Computed values

Zr$_{2}$Si$_{2}$AsSe (P4mm, tetragonal); r²SCAN; cell volume: 109.9 Å³; number of formula units Z: 1; volume per atom: 18.31 Å³
CeCuS$_{2}$ (P2$_{1}$/c, monoclinic); r²SCAN; cell volume (16 atoms): 323.2 Å³
In$_{4}$SiGe$_{3}$P$_{4}$ (Cm, monoclinic); PET-MAD-S 1.6 (machine-learned potential); cell volume: 590.8 Å³; number of formula units Z: 2
Ta$_{2}$Cr$_{3}$Si (R$\bar{3}$m, rhombohedral); r²SCAN; cell volume (hexagonal axes): 244.6 Å³; number of atoms in the cell: 18; volume per atom: 13.59 Å³
AgSe$_{2}$O$_{5}$ (C2/c, monoclinic); r²SCAN+rVV10; cell volume: 476.5 Å³; number of atoms in the cell: 32
MgMnScO$_{4}$ (P31m, trigonal); r²SCAN+U; cell volume: 474.6 Å³; number of atoms in the cell: 42
Li$_{2}$PoBr$_{6}$ (P$\bar{3}$1m, trigonal); r²SCAN+rVV10; cell volume (9 atoms): 251.6 Å³; volume per atom: 27.96 Å³
Fe4Pt (R-3m); r²SCAN; cell volume (hexagonal axes): 191.0 Å³; number of formula units Z: 3
ZrNbRu2Si2 (Pm); PET-OMat-S (machine-learned potential); cell volume (18 atoms): 278.7 Å³
Sr$_{2}$Ag$_{3}$AuZn$_{4}$ (P$\bar{4}$m2, tetragonal); r²SCAN; cell volume (10 atoms): 216.1 Å³
TaNbB$_{4}$ (Pmmm, orthorhombic); r²SCAN; cell volume: 55.02 Å³; number of formula units Z: 1; volume per atom: 9.170 Å³
TiPN$_{3}$ (Amm2, orthorhombic); PBE; cell volume: 130.1 Å³; number of formula units Z: 2